DFT results

## Na2HgBrCl3 (space group Amm2)
LDA results
unit cell volume (14 atoms): 337.2 Å³
volume per atom: 24.08 Å³

## La₂Al₂Pb₃ (space group C2/m)
r²SCAN results
unit cell volume: 813.4 Å³
number of formula units Z: 4

## Na3As-type Rb3As (space group P63/mmc)
PET-OMat-S (machine-learned potential) results
unit cell volume (8 atoms): 361.0 Å³
volume per atom: 45.12 Å³

## La₂O₂Se (space group P3̄m1)
PET-MAD-S 1.6 (machine-learned potential) results
unit cell volume (Z = 1): 103.1 Å³

## L12 Pt₃Ni (space group Pm3̄m)
BLYP results
unit cell volume (Z = 1): 61.76 Å³
volume per atom: 15.44 Å³

## V₂O₅ (space group C2)
r2SCAN+rVV10 results
unit cell volume (70 atoms): 802.9 Å³

## Ag(BF4)F (space group P4/n)
PBE results
unit cell volume (14 atoms): 194.0 Å³
volume per atom: 13.86 Å³

## SnMgS2 (space group I4mm)
PBE+D3(BJ) results
cell volume V (Z = 2): 168.4 Å³
volume per atom: 21.05 Å³

## BaAl₂SnO₆ (space group Imm2)
SevenNet-0 (machine-learned potential) results
volume of the unit cell: 229.6 Å³
number of formula units Z: 2

## LaCu₂ (space group P6/mmm)
PBEsol results
unit-cell volume (Z = 1): 59.22 Å³

## La2Au3Ga4Al (space group P-4m2)
r²SCAN results
unit-cell volume: 206.3 Å³
number of formula units Z: 1
volume per atom: 20.63 Å³

## MgZr₃N₄ (space group I4/mmm)
r²SCAN results
unit cell volume (32 atoms): 373.8 Å³

## Cd2SnS2Se (space group P3m1)
PBEsol results
volume of the conventional unit cell: 131.0 Å³
number of atoms in the cell: 6

## Mn₄TiN₅ (space group I4/mmm)
r²SCAN results
unit cell volume (Z = 2): 186.4 Å³

## CS₁₄ (space group R3̄m)
PET-OMat-S+D3(BJ) (machine-learned potential) results
unit-cell volume (hexagonal axes, Z = 3): 1127 Å³

## TaNb₂B₂ (space group P4/mbm)
PBE results
volume of the conventional unit cell: 127.5 Å³
number of atoms in the cell: 10
volume per atom: 12.75 Å³

## Mg₂Pb₃S₃Se₂ (space group R3̄m)
BLYP results
volume of the conventional unit cell (hexagonal axes): 787.4 Å³
number of atoms in the cell: 30

## tellurantimony (Sb₂Te₃)
HSE06+D3(BJ) results
unit cell volume (hexagonal axes): 456.3 Å³
number of formula units Z: 3
volume per atom: 30.42 Å³

## KZnSb (space group P6₃/mmc)
r²SCAN results
cell volume V: 187.3 Å³
number of atoms in the cell: 6

## Hf2TiPt2NiAl3 (space group Amm2)
BLYP results
unit-cell volume (Z = 2): 308.5 Å³

## post-aragonite CaCO3 (space group Pmmn)
r²SCAN results
unit cell volume (Z = 2): 105.5 Å³

## Sn₂GeN₄ (space group Imma)
r²SCAN results
unit-cell volume: 340.0 Å³
number of atoms in the cell: 28

## AgCuAl₄ (space group P4/mmm)
PBE results
conventional cell volume (Z = 1): 107.6 Å³

## Sr3N2 (space group R-3c)
optB88-vdW results
volume of the unit cell (hexagonal axes, Z = 6): 689.0 Å³
volume per atom: 22.97 Å³

## rock-salt CaSe (space group Fm3̄m)
PBEsol results
cell volume (8 atoms): 202.9 Å³
volume per atom: 25.36 Å³

## Ni3S4 (space group Fd-3m)
optB88-vdW results
volume of the conventional unit cell: 850.1 Å³
number of formula units Z: 8

## CsPbBrF₂ (space group Cmcm)
r²SCAN results
unit-cell volume (Z = 4): 551.0 Å³
volume per atom: 27.55 Å³

## InGa4P4Sb (space group Imm2)
PET-OMat-S+D3(BJ) (machine-learned potential) results
volume of the unit cell: 451.4 Å³
number of formula units Z: 2
volume per atom: 22.57 Å³

## PtCuAl (space group F-43m)
LDA results
cell volume (12 atoms): 189.4 Å³

## ZrTaAu₈ (space group Cmmm)
HSE06 results
volume of the conventional unit cell: 358.4 Å³
number of atoms in the cell: 20

## Cs₃Ho₂Br₉ (space group R3̄c)
r2SCAN+rVV10 results
cell volume V (hexagonal axes): 3001 Å³
number of atoms in the cell: 84
volume per atom: 35.73 Å³

## InTe (space group P6̄m2)
PBE+D3(BJ) results
unit cell volume (8 atoms): 281.5 Å³